Computed values

* TiPtSi (F-43m): TPSS unit-cell volume (Z = 4) 202.6 Å³
* tetragonal cerium dicarbide (I4/mmm): HSE06 unit cell volume (Z = 2) 97.14 Å³